Calculated properties

DFT (LDA) gives tetragonal rutile SnO₂ a unit-cell volume (6 atoms) of 73.12 Å³. PBE+U predicts that LiFeP2O7 (space group P21) has a conventional cell volume (22 atoms) of 268.4 Å³ and a volume per atom of 12.20 Å³.